C$_{11}$H$_5$F$_4$NO [P-1]
functional: HSE
theoretical least direct gap: 3.47 eV
theoretical band gap with spin-orbit coupling: 3.45 eV

YScSn2 [Pmc21]
functional: r²SCAN
colour CIELAB (L*): 73
colour CIELAB (a*): 2
colour CIELAB (b*): -1
colour CIELAB (C*): 2

SrVAsO6 [P-31c]
functional: r²SCAN shifted to the HSE06 gap
refractive index at long wavelengths: 2.10
electronic permittivity: 4.42
refractive index at 589 nm: 2.20
birefringence at long wavelengths: 0.155
birefringence at 589 nm: 0.184
Abbe number: 14

MnCd$_7$Cu$_{16}$Si$_8$S$_{32}$ [Cm]
functional: HSE
remark: the magnetic order is undecided
net magnetic moment: 0.08 μB/atom